At the r²SCAN level, CaCo2In9 [P6/mmm] shows a states at the Fermi level per eV per atom of its element (Ca 3d) of 0.21, a states at the Fermi level per eV per atom of its element (Co 3d) of 0.69, a states at the Fermi level per eV per atom of its element (In 5s) of 0.056 and a states at the Fermi level per eV per atom of its element (In 5p) of 0.14.
At the r²SCAN+rVV10 level, Ba6IrO [P-31m] shows a calculated band gap of 0.00 eV.
According to GGA-PBEsol, Pt3CuSi6 [R-3m] has a volume of 15.6 Å³/atom.
At the r²SCAN level, ScAsTe [P4/nmm] shows a density of 6.12 g/cm³, a cohesive energy of 4.14 eV/atom and a states at Fermi level of 0.316 per eV per atom.
At the MACE-MPA-0 (machine-learned potential) level, FeMn [R-3m] (remark: not the ground state) shows an energy relative to the Pmma structure of 72.51 meV/atom.
According to r²SCAN, Fe3Co4Ir [P4/mmm] has a resistivity times mean free path along worst axis of 9.48 ×10⁻¹⁶ Ω m² and a spin polarisation of current of 57 %.
At the DD-PBE0 level, Na2InSbI6 [R3] shows a calculated smallest direct gap of 2.221 eV.
At the r²SCAN+rVV10 level, CsRbAgP [Ama2] shows a quadrupole coupling size (Rb) of 12.3 MHz, a highest NQR line (Rb) of 6.21 MHz, a field gradient Vzz (Ag) of -23.3 ×10²¹ V/m², a field gradient's asymmetry (Ag) of 0.08, a field gradient Vzz (P) of -2.75 ×10²¹ V/m² and a field gradient's asymmetry (P) of 0.50.
At the r²SCAN level, SrPt2ZnGa2 [P-3m1] shows a reflectance (450 nm) of 40 %, a reflectance (550 nm) of 60 %, a reflectance (633 nm) of 68 % and a reflectance (650 nm) of 68 %.
According to r²SCAN+rVV10, Bi2MgSe4 [R-3m] (for T = 300 K) has a frequency below which heat is carried (50%) of 33 cm-1 and a frequency below which heat is carried (90%) of 95 cm-1.
At the r²SCAN level, BeCdSi2As4 [I-4] shows an elastic constant (C16) of 0.9 GPa.
At the r²SCAN+rVV10 level, C8H10MnN12 [P-1] shows a vibrational free energy (50 K) of 191 meV/atom, a vibrational free energy (100 K) of 190 meV/atom, a vibrational free energy (200 K) of 184 meV/atom, a vibrational free energy (298 K) of 173 meV/atom, a vibrational free energy (600 K) of 120 meV/atom and a vibrational free energy (1000 K) of 11 meV/atom.
At the HSE level, Hf6Ag5Au [Cmm2] shows a volume of 19.6 Å³/atom.
At the r²SCAN+U+rVV10 level, RbLiMn2Cl6 [C2/c] shows a net magnetic moment of 0.00 μB/atom.
According to r²SCAN, La2PdO4 [P4/ncc] (remark: without LO-TO splitting) has a highest zone-center phonon frequency of 542 cm-1.
According to MGGAC, MoWPt4 [C2/m] ((100) in-plane biaxial strain of -1.6%) has a density of states within about 0.2 eV of the Fermi level of 0.534 states/eV per atom.
At the Boltzmann equation in PET-MAD, on a structure that the potential relaxed and DFT didn't level, Li3Mg2SbO6 [C2/m] (temperature: 300) shows a mean lattice thermal conductivity at 300 K by the Boltzmann equation in a learned potential of 5.01 W/(m K), a lattice thermal conductivity in its best direction at 300 K by the Boltzmann equation in a learned potential of 5.65 W/(m K), a lattice thermal conductivity in its worst direction at 300 K by the Boltzmann equation in a learned potential of 3.77 W/(m K), a ratio of the best direction's lattice thermal conductivity to the worst's at 300 K by the Boltzmann equation in a learned potential of 1.50, a mean lattice thermal conductivity with one isotope of each element at 300 K by the Boltzmann equation in a learned potential of 5.04 W/(m K) and a mean width of the phonons, as a share of their frequency, at 300 K by the Boltzmann equation in a learned potential of 4.39 %.
At the r²SCAN+rVV10 level, bonattite (CuSO4·3H2O) shows a net magnetic moment of 0.07 μB/atom.
At the HISS level, Al5As4Sb [R3m] shows a calculated band gap of 1.40 eV.
According to HSE, Sr3FeO4F [I4/mcm] has a calculated least direct gap of 4.48 eV.
At the HSE level, Rb2In2SiGe3O12 [P1] shows a calculated band gap of 4.43 eV.
According to HSE, electrons in Ba2SmSbO6 [Fm-3m] has a Seebeck coefficient at 300 K (doping 1e+18 per cm³) of -366 μV/K, a Seebeck coefficient at 300 K (doping 1e+19 per cm³) of -179 μV/K and a Seebeck coefficient at 300 K (doping 1e+20 per cm³) of -53 μV/K.
At the r²SCAN+rVV10 level, P2NHF4 [P2_1/c] shows a mean Bader charge (P) of 2.36 e, a mean Bader charge (N) of -1.89 e, a mean Bader charge (H) of 0.48 e and a mean Bader charge (F) of -0.83 e.
According to r²SCAN+rVV10, Ba3SiS5 [Pnma] (for T = 300 K) has a frequency below which heat is carried in 100 nm grains (50%) of 38 cm-1 and a frequency below which heat is carried in 100 nm grains (90%) of 100 cm-1.
According to PET-OMat-S (machine-learned potential), CdAl4P4Te [R3m] has a formation energy of -0.50 eV/atom.
According to r²SCAN+rVV10 with HSE06 band edges, a phosphorus dopant on a selenium site in CsAs2Se3 [Pnma] (Wyckoff 8d, x = 0.14, y = 0.01, z = 0.85, optimal growth conditions for forming this defect) has a formation energy with Fermi level at valence band top (charge +3) of 0.02 eV, a formation energy with Fermi level at valence band top (charge +2) of 0.73 eV, a formation energy with Fermi level at valence band top (charge +1) of 0.68 eV, a formation energy with Fermi level at valence band top (charge 0) of 1.31 eV and a formation energy with Fermi level at valence band top (charge -1) of 2.19 eV.
According to r²SCAN+rVV10, the HfSiS–WS2 monolayer interface has a unrelaxed work of separation of 0.294 J/m², a spacing of 3.328 Å, a work function of the contact of 4.782 eV and a change of vacuum level on adding the sheet of 0.066 eV.
At the r²SCAN+rVV10 level, a-Al2O3–SiO2–Y2O3 (38.5 mol% Al2O3, 46.2 mol% SiO2, 15.4 mol% Y2O3) (remark: a learned potential made the glass) shows a mean Born charge (Al) of 2.70 e, a mean Born charge (O) of -1.83 e, a mean Born charge (Si) of 3.17 e and a mean Born charge (Y) of 3.62 e.
At the HSE level, Ba7EuIr2O12 [R32] shows a calculated band gap of 1.15 eV.
According to r²SCAN, Ca3Th2HfP6 [C2/m] has an electron mass (along b) of 0.24 m_e, an electron mass (at 11° from [101]) of 0.25 m_e and an electron mass (at 11° from [10−1]) of 0.33 m_e.
At the optB88-vdW level, CuAl3 [C2/c] shows a density of states within about 0.2 eV of the Fermi level of 0.343 states/eV per atom.
At the r²SCAN level, the (210) facet of Ta4C3N [Pm-3m] (top layer TaN (out of Ta2CN), then Ta2C2) shows a work function of 3.39 eV.